Calculated properties

Q: What does r2SCAN+rVV10 give for CsMnAmSe₃ (Cmcm, no. 63)?
A: The volume of the conventional unit cell (24 atoms) is 751.0 Å³ and the volume per atom is 31.29 Å³.

Q: What does MACE-MPA-0 (machine-learned potential) give for TiCo (R-3m, no. 166)?
A: The unit cell volume (hexagonal axes, Z = 3) is 80.56 Å³.

Q: What does HSE give for NaSb₂ (C2/m, no. 12)?
A: The unit-cell volume is 373.6 Å³ and the number of atoms in the cell is 12.

Q: What does r2SCAN+rVV10 give for Mo2RhCo (I4/mmm)?
A: The volume of the conventional unit cell is 108.1 Å³, the number of formula units Z is 2 and the volume per atom is 13.52 Å³.

Q: What does BLYP give for RhCu₃ (Cmme, no. 67)?
A: The unit cell volume is 215.1 Å³ and the number of atoms in the cell is 16.

Q: What does PET-OMAD-S (machine-learned potential) give for WN (P63mc)?
A: The unit cell volume (Z = 2) is 45.97 Å³.

Q: What does GGA-PBEsol give for GaIn₅N₆ (P3m1, no. 156)?
A: The volume of the conventional unit cell is 177.8 Å³ and the number of formula units Z is 1.

Q: What does r2SCAN-L give for Ni2P (P-62m)?
A: The conventional cell volume is 100.4 Å³ and the number of formula units Z is 3.

Q: What does LDA give for Zr₂SnGeSi₂N₈ (Pm, no. 6)?
A: The unit cell volume is 185.1 Å³ and the number of formula units Z is 1.

Q: What does r²SCAN give for LaScAl₂O₆ (R32, no. 155)?
A: The unit cell volume (hexagonal axes, 30 atoms) is 308.1 Å³.

Task: estimate the HSE result for Sr₂AlNbO₆ (Fm-3m, no. 225).
Answer: cell volume 469.2 Å³ and number of formula units Z 4

Task: estimate the GGA-PBEsol result for orthorhombic MgGeN₂.
Answer: cell volume (Z = 4) 188.7 Å³

Q: What does GGA-PBEsol give for Ta₂W₆NbMo (Amm2, no. 38)?
A: The cell volume is 322.3 Å³ and the number of atoms in the cell is 20.

Q: What does GGA-PBE give for LaScSi (I4/mmm)?
A: The cell volume V is 303.7 Å³, the number of formula units Z is 4 and the volume per atom is 25.31 Å³.

Q: What does r²SCAN give for Sc₂SnC MAX phase?
A: The cell volume (Z = 2) is 145.9 Å³.

Task: estimate the r2SCAN+rVV10 result for K₂BeSnCl₆ (R3, no. 146).
Answer: unit cell volume (hexagonal axes) 925.2 Å³ and number of atoms in the cell 30

Task: estimate the rev-vdW-DF2 result for Hf₂TiS₆ (C2/m, no. 12).
Answer: unit cell volume 377.2 Å³ and number of atoms in the cell 18

Q: What does r2SCAN+rVV10 give for TcSe₃O₄ (Pm, no. 6)?
A: The cell volume (16 atoms) is 326.7 Å³ and the volume per atom is 20.42 Å³.

Task: estimate the r²SCAN result for ZrGe₂ (P6/mmm, no. 191).
Answer: cell volume 56.99 Å³ and number of atoms in the cell 3

Q: What does GGA-PBEsol give for SiTeO₄ (Cmmm, no. 65)?
A: The cell volume V is 131.4 Å³, the number of formula units Z is 2 and the volume per atom is 10.95 Å³.

Q: What does GGA-PBEsol give for Mn₂Pd₃Au₆ (C2/m, no. 12)?
A: The unit cell volume (22 atoms) is 350.3 Å³.

Task: estimate the r²SCAN result for Sr₂PdO₃ (Immm, no. 71).
Answer: conventional cell volume (Z = 2) 181.0 Å³

Task: estimate the GGA-PBEsol result for body-centered cubic K (remark: doubtful).
Answer: volume of the unit cell 137.0 Å³ and number of atoms in the cell 2

Q: What does GGA-PBEsol give for LiPd₂In (Fm-3m, no. 225)?
A: The unit-cell volume (Z = 4) is 243.5 Å³ and the volume per atom is 15.22 Å³.

Q: What does vdW-DF3-opt2 give for CaAg₂Te₂ (P-3m1, no. 164)?
A: The unit cell volume (Z = 1) is 135.4 Å³ and the volume per atom is 27.09 Å³.

Task: estimate the LDA result for Li₂SrSnTe₃Se (Cm, no. 8).
Answer: cell volume (16 atoms) 449.6 Å³

Q: What does PET-MAD-S 1.6 (machine-learned potential) give for zinc-blende ZnS?
A: The volume of the unit cell is 156.6 Å³, the number of formula units Z is 4 and the volume per atom is 19.58 Å³.

Q: What does r²SCAN give for CaMg₂Bi₂ (P-3m1, no. 164)?
A: The unit cell volume (5 atoms) is 150.4 Å³.

Task: estimate the r²SCAN result for SnBiSe₃ (P2₁/m, no. 11).
Answer: unit cell volume 294.4 Å³, number of atoms in the cell 10 and volume per atom 29.44 Å³

Q: What does MS-B86bl give for orthorhombic tridymite (SiO2) (C2221)?
A: The unit-cell volume (24 atoms) is 384.3 Å³.

Q: What does r²SCAN give for ReGa3 (Cmmm)?
A: The volume of the unit cell (32 atoms) is 592.6 Å³ and the volume per atom is 18.52 Å³.

Task: estimate the r²SCAN result for BeZn₂P₂ (I-42d, no. 122).
Answer: unit-cell volume (20 atoms) 331.0 Å³